{"compound": "orthorhombic Al2Se3 (aluminum selenide)", "space_group": "Imm2", "method": "HSE06", "cell volume V (Z = 2) [Å³]": 254.9}
{"compound": "NaLi7O4", "space_group": "Imm2", "method": "HISS", "cell volume V (24 atoms) [Å³]": 239.3}
{"compound": "Er2Ir3Si", "space_group": "R-3m", "method": "r²SCAN", "cell volume V (hexagonal axes, Z = 3) [Å³]": 305.5}
{"compound": "GeSiO4", "space_group": "Pmn21", "method": "r²SCAN", "cell volume V [Å³]": 102.4, "number of atoms in the cell": 12, "volume per atom [Å³]": 8.535}
{"compound": "orthorhombic GaMg2PN4", "space_group": "Pmn2_1", "method": "r2SCAN+rVV10", "cell volume V [Å³]": 174.7, "number of formula units Z": 2}
{"compound": "Sr2LaAlO5", "space_group": "Fmmm", "method": "HSE06", "cell volume V [Å³]": 1030, "number of atoms in the cell": 72}
{"compound": "rhombohedral Sb2Te3", "space_group": "R-3m", "method": "LDA", "cell volume V (hexagonal axes) [Å³]": 470.4, "number of atoms in the cell": 15}
{"compound": "Ag3GaTe4", "space_group": "I-42m", "method": "r2SCAN+D3(BJ)-ATM", "cell volume V [Å³]": 485.5, "number of formula units Z": 2, "volume per atom [Å³]": 30.35}
{"compound": "orthorhombic CI4", "space_group": "Cmc2_1", "method": "r2SCAN+D3(BJ)", "cell volume V [Å³]": 786.2, "number of atoms in the cell": 20}
{"compound": "Zr5BiP2", "space_group": "I4/mcm", "method": "r²SCAN", "cell volume V (32 atoms) [Å³]": 638.1}
{"compound": "AgZnGa", "space_group": "I4mm", "method": "r²SCAN", "cell volume V (6 atoms) [Å³]": 97.81, "volume per atom [Å³]": 16.30}
{"compound": "tetragonal Ta2Cu3IrAl2 intermetallic", "space_group": "P4mm", "method": "PBEsol", "cell volume V (Z = 1) [Å³]": 110.9}
{"compound": "monoclinic Hf2TiNiSi4 (hafnium titanium nickel silicide)", "space_group": "Pm", "method": "r²SCAN", "cell volume V [Å³]": 126.1, "number of atoms in the cell": 8}
{"compound": "orthorhombic FeRhNi4 intermetallic", "space_group": "Amm2", "method": "HSE06", "remark": "doubtful: the cell isn't fully relaxed", "cell volume V (Z = 2) [Å³]": 144.9, "volume per atom [Å³]": 12.07}
{"compound": "tetragonal Y2Fe14B (yttrium iron boride)", "space_group": "P4_2/mnm", "method": "PBE", "cell volume V [Å³]": 904.4, "number of atoms in the cell": 68}
{"compound": "hexagonal GaInSSe", "space_group": "P-6m2", "method": "PBE+D3(BJ)", "cell volume V [Å³]": 202.3, "number of formula units Z": 2}